Computed values

crystal  symmetry  case  theory  remark  result  experimental value
antiperovskite Co3MgC  -  -  PBEsol+DMFT  -  maximum dynamically screened moment of a d shell in the paramagnetic state 0.346 μB; max. d-shell μ_inst 1.423 μB; QP mass enhancement 1.909  -
V6GaAl2  P-1  -  r²SCAN  -  EFG tensor eigenvalue Vzz for Ga -8.72 ×10²¹ V/m²; Ga-site field-gradient asymmetry parameter 0.27; Ga quadrupolar coupling constant CQ (absolute value) 36.1 MHz; highest-frequency Ga NQR line 18.2 MHz; EFG tensor eigenvalue Vzz for Al -1.76 ×10²¹ V/m²; Al-site field-gradient asymmetry parameter 0.17  -
Ba4As2S  #122  -  r²SCAN+rVV10  -  energy above hull (E_hull) 0.0 meV atom⁻¹; energy of cohesion 4.28 eV/atom; mass density 5.14 g/cm3  -
Ba3C  Cmme  -  GGA-PBEsol  -  mean atomic volume 37.6 Å3/atom  -
ytterbium nickel phosphide (Yb2Ni12P7)  #174  -  r²SCAN  -  ytterbium 5d occupation number per atom 2.4; ytterbium 4f occupation number per atom 13.6; EF-referenced center of mass of the occupied Yb 4f partial DOS -0.43 eV; nickel 3d occupation number per atom 8.8; EF-referenced center of mass of the occupied Ni 3d partial DOS -2.49 eV; phosphorus 3p occupation number per atom 3.8  -
KHICl  Pm  -  r²SCAN+rVV10  -  mh* (∥ b) 0.56 m_e; effective hole mass along a direction tilted 2° from the normal to the b–c plane 24 m_e  -
ordered HgGe0.5Si0.5P2  #82  temperature: 300 K  r²SCAN  -  median mean free path Λ of thermal energy carriers 80 nm; median heat-carrier speed 2.0 km/s; median τ of heat-carrying phonons 35 ps  -
LaPdAgGa2 intermetallic  #119  -  r²SCAN+SOC  -  calculated E_gap 0.00 eV  -
stannite Cu2CdSnS4  I-42m  at 3 GPa  HSE  -  calculated E_gap 1.26 eV  Cu2CdSnS4 (tetragonal, I-42m) at ambient pressure: band gap = 1.4 eV
potassium platinum phosphide (K2PtP2)  #63  -  r²SCAN+rVV10  -  energy above hull (E_hull) 29 meV atom⁻¹; energy of cohesion 3.64 eV/atom; mass density 4.33 g/cm3; DFT+SOC formation energy -0.616 eV/atom  -
bismuth tin selenide (Bi2Sn2Se5)  #164  -  r²SCAN + spin-orbit coupling  The undoped crystal's own electrons and holes change the coefficient by 10 μV/K or more up to 10¹⁹ per cm³ at 300 K, up to 10²⁰ at 600 K and up to 10²⁰ at 900 K, and the second set's often at heavier doping and lower temperature too. Those values hang on the gap, and on giving electrons and holes the same relaxation time. r2SCAN usually makes a gap too narrow. HSE06 gives these bands a gap of 0.14 eV  intrinsic electrical conductivity in the a direction divided by the relaxation time at 300 K 0.84 ×10¹⁸ per Ω m s; intrinsic electrical conductivity in the a direction divided by the relaxation time at 600 K 3.4 ×10¹⁸ per Ω m s; intrinsic electrical conductivity in the a direction divided by the relaxation time at 900 K 7.5 ×10¹⁸ per Ω m s; undoped electrical conductivity over relaxation time along the c axis at 300 K 0.86 ×10¹⁸ per Ω m s; undoped electrical conductivity over relaxation time along the c axis at 600 K 2.5 ×10¹⁸ per Ω m s; undoped electrical conductivity over relaxation time along the c axis at 900 K 4.1 ×10¹⁸ per Ω m s  -
2H-YCuO2  P63/mmc  +2.4% biaxial strain in the (10-10) plane, other dimensions held  GW (G0W0 from HSE06)  -  calculated minimum vertical band gap 4.347 eV  -